Calculated properties

| compound | space group | theory | result |
|---|---|---|---|
| AlInN2(110) (Pmc21) [wurtzite (10-10)]/BiOI(001) (P4/nmm) stack | - | r²SCAN+rVV10 | work of separation 0.37 J m-2; minimum interfacial distance 3.09 Å; interface dipole (ID) 0.45 eV |
| SbF5 | C2/c | r²SCAN+rVV10 | single-crystal elastic constant C11 28.7 GPa; single-crystal elastic constant C12 10.4 GPa; single-crystal elastic constant C13 20.8 GPa; single-crystal elastic constant C22 34.2 GPa; single-crystal elastic constant C23 0.1 GPa; single-crystal elastic constant C33 88.2 GPa |